Simulation summary

When HfZr4C4As (I4/mmm) is calculated with N12, the unit cell volume (20 atoms) is 275.9 Å³ and the volume per atom is 13.79 Å³.

When TiWN (Imma) is calculated with BEEF-vdW, the volume of the conventional unit cell is 145.8 Å³, the number of atoms in the cell is 12 and the volume per atom is 12.15 Å³.

We ran rev-vdW-DF2 on W2Re2S5Te3 (P3m1) and found that its unit-cell volume is 240.0 Å³ and its number of formula units Z is 1.

We ran HSE06+D3 on LaSe2 (P21/c) and found that its volume of the unit cell (Z = 4) is 297.0 Å³ and its volume per atom is 24.75 Å³.

When SrPdCu2 (Pmmn) is calculated with r²SCAN, the unit cell volume (8 atoms) is 161.0 Å³.

When Cu2TeCl (P4mm) is calculated with r²SCAN+rVV10, the conventional cell volume is 85.84 Å³ and the number of atoms in the cell is 4.

When BaZn2Si2 (P-3m1) is calculated with r²SCAN, the volume of the unit cell is 117.3 Å³, the number of atoms in the cell is 5 and the volume per atom is 23.47 Å³.

We ran r²SCAN on CuSi (Immm) and found that its volume of the unit cell is 110.3 Å³ and its number of atoms in the cell is 8.